Computed values

| crystal | space group | functional | result |
|---|---|---|---|
| ordered Rb₀.₈K₀.₂H | R3̄m | hybrid DFT (HSE06) | unit cell volume (hexagonal axes) 791.2 Å³; number of atoms in the cell 30 |
| bcc antimony | - | r2SCAN+D4 | unit cell volume 52.85 Å³; number of atoms in the cell 2; volume per atom 26.43 Å³ |
| AlBe₃Co₄ | Im3̄m | DFT (r2SCAN) | unit cell volume (Z = 2) 148.8 Å³ |
| Zn3Mo2O9 | P21/m | hybrid DFT (HSE06) | unit cell volume 421.1 Å³; number of atoms in the cell 28; volume per atom 15.04 Å³ |
| BiSn₂Pd₈ | C2/m | PET-OMAD-S (machine-learned potential) | unit cell volume (22 atoms) 362.7 Å³; volume per atom 16.49 Å³ |
| CaRbCsBr₄ | I4mm | DFT (r2SCAN) | unit cell volume (14 atoms) 566.2 Å³ |
| CuInLa₂Si₂ | P6̄m2 | hybrid DFT (HSE06) | unit cell volume 141.5 Å³; number of formula units Z 1 |
| TlBa2Ca2Cu3O9 | P4/mmm | DFT (r2SCAN) | unit cell volume 230.2 Å³; number of atoms in the cell 17; volume per atom 13.54 Å³ |
| Sn₁₃HgSe₂₆ | P1̄ | r2SCAN+rVV10 | unit cell volume (Z = 1) 1077 Å³ |
| PdTiNi2Ge2 | P-6m2 | PET-OMat-S (machine-learned potential) | unit cell volume 84.57 Å³; number of atoms in the cell 6; volume per atom 14.10 Å³ |
| GaOsP | Aea2 | DFT (r2SCAN) | unit cell volume (Z = 16) 708.5 Å³ |
| Zn₂Pt₃Pd₄ | C2/m | DFT (r2SCAN) | unit cell volume 263.7 Å³; number of formula units Z 2 |